KVOF3 in Cm, element: V by PBEsol+U+V (U and V by linear response) → PBEsol+U+V band gap 4.91 eV